DFT results

Calculations on Cr3NbO8 [P21/c, No. 14] with r2SCAN+U yield a volume of the conventional unit cell of 243.8 Å³ and a number of atoms in the cell of 24.
Calculations on Lu3BiS6 [C2/m, No. 12] with r2SCAN+rVV10 yield a unit cell volume (40 atoms) of 986.0 Å³.
With HSE06, we obtain for KAl(SO4)2 [C2/m, No. 12] a unit cell volume (Z = 2) of 322.1 Å³ and a volume per atom of 13.42 Å³.
With r2SCAN+rVV10, we obtain for C13H12FNO4 [P-1] a unit cell volume (Z = 2) of 572.3 Å³.
With PBEsol, we obtain for ZrTaNbSi6 [P2, No. 3] a unit cell volume of 134.2 Å³ and a number of atoms in the cell of 9.
Calculations on C36 TaZn2 with r2SCAN yield a unit cell volume of 349.0 Å³ and a number of formula units Z of 8.
Calculations on O3-NaCoO2 [R-3m, No. 166] with PBEsol yield a unit cell volume (hexagonal axes, 12 atoms) of 111.7 Å³.
Calculations on WC-type RuB with HSE06 yield a conventional cell volume (2 atoms) of 19.74 Å³.
With PBEsol, we obtain for Sc3SnTe2 [Immm, No. 71] a volume of the unit cell (Z = 2) of 294.5 Å³.
Calculations on AgCdInSe3 [C2221, No. 20] with r2SCAN+rVV10 yield a volume of the unit cell (24 atoms) of 668.2 Å³.
Calculations on carlinite (Tl2S) with vdW-DF-cx yield a unit-cell volume (hexagonal axes, 81 atoms) of 2308 Å³ and a volume per atom of 28.49 Å³.
Calculations on BaPbZr2S6 [P4/mmm] with PBEsol yield a unit-cell volume of 244.0 Å³, a number of formula units Z of 1 and a volume per atom of 24.40 Å³.